Computed values

Q: What does r2SCAN+U+rVV10 give for TiOCl (Pmmn) (at 600 K)?
A: The cubic anharmonic force as a percentage of the harmonic force at classical thermal displacements is 24, the percentage contribution of four-phonon processes to the scattering of heat-carrying phonons is 24 and the percentage of κ_lat carried by phonon coherences is 7.

Task: estimate the HSE06 result for AlGeF5 (Immm).
Answer: calculated Eg^dir 6.01 eV and bandgap calculated with spin–orbit coupling (SOC) 5.19 eV

Q: What does WC give for the point defect Hf_{Ca} (9-fold site) in Ca3Ni2Ga3 (P2_1/m) (site fraction 1/12) (remark: doubtful: it includes the strain energy of another functional's geometry)?
A: The substitution energy E_sub is 0.24 eV.

Q: What does r2SCAN+rVV10 give for 1L-PtTeS/1L-MoSTe (remark: unreliable, as it has next to no gap)?
A: The binding energy Eb is 18.9 meV Å⁻² and the interlayer distance is 3.50 angstrom.

Q: What does r2SCAN give for TaCuGa (I4/mmm)?
A: The absorption cross section per unit volume of a small sphere in water from 400 to 700 nm is 12 μm²/μm³ and the absorption cross section per unit volume of a small sphere in water from 700 to 1350 nm is 6.7 μm²/μm³.

Task: estimate the r2SCAN result for MoAgZn2 (P4/mmm).
Answer: ε2^inter(3 eV) 18 and ε2^inter(5 eV) 8.7

Task: estimate the r2SCAN+rVV10 result for BaLu2Se4 (Pnma).
Answer: electron mass parallel to the b-axis 0.24 m0, me* along c 0.57 m0 and conduction-band effective mass along a 0.99 m0

Q: What does r2SCAN+rVV10 give for K3AgZr2Se6 (C2/m)?
A: The V/N is 26.3 Å3/atom.

Q: What does r2SCAN give for Cr2CoPt8 (C2/m)?
A: The DOS at EF is 0.91 per eV per atom.

Task: estimate the r2SCAN result for Mn3Pd (Immm).
Answer: shear modulus G 59 GPa and E 149 GPa

Task: estimate the r2SCAN+rVV10 result for Sc4Bi3Se (Cmmm).
Answer: DOS at EF 0.33 per eV per atom

Task: estimate the HSE06 result for PdCrTe3 (R-3).
Answer: calculated Eg 0.00 eV